Calculated properties

Crystal, Symmetry, Case, Method, Result
ordered Zn0.5Hg0.5O, C2/c, -, SevenNet-0 (machine-learned potential), highest zone-center phonon frequency of the computed cell 587.0 cm⁻¹
ordered SnS1.5Te0.5, P-3m1, -, MACE-MPA-0+D3(BJ) (machine-learned potential), highest zone-center phonon frequency of the computed cell 295.9 cm⁻¹
Ga5Al3Sb7As, Pm, -, hybrid DFT (HSE06), highest zone-center phonon frequency of the computed cell 339.1 cm⁻¹; mixing energy relative to Ga5Al3Sb8 and Ga5Al3As8 in the Amm2 structure 17.85 meV/atom
O3 Sr1 Ti1, R-3, -, DFT-PBEsol, highest zone-center phonon frequency of the computed cell 689.0 cm⁻¹
Al6 Ni1 Ti1, C2/m, "C2/m-type order, 83% pairs of dissimilar atoms", MACE-MPA-0 (machine-learned potential), highest zone-center phonon frequency of the computed cell 329.0 cm⁻¹; ΔE relative to the C2/m ordered structure (50% unlike pairs) 0.628 meV/atom
Ag1 Ga4 In1 S2 Se4 Te2, P2, -, hybrid DFT (HSE06), highest zone-center phonon frequency of the computed cell 321.9 cm⁻¹; mixing energy relative to AgInGa4S4Se4 and AgInGa4Te4Se4 in the P-42m structure -1.301 meV/atom
ZrVBr6, P-31m, at 4.5 GPa, HSE06+D3(BJ), highest zone-center phonon frequency of the computed cell 307.1 cm⁻¹; max. atomic spin moment m_s 2.496 Bohr magnetons
FrRbCuAgTe2, C2/m, -, hybrid DFT (HSE06), highest zone-center phonon frequency of the computed cell 149.5 cm⁻¹; mixing energy relative to FrRbAg2Te2 and FrRbCu2Te2 in the P-3m1 structure 5.023 meV/atom
Al1 Ge5 Ni4 Ru2, I4/mmm, -, SevenNet-0 (machine-learned potential), highest zone-center phonon frequency of the computed cell 333.8 cm⁻¹
ordered Ga0.2In0.8As, Cm, -, DFT (r2SCAN), highest zone-center phonon frequency of the computed cell 244.2 cm⁻¹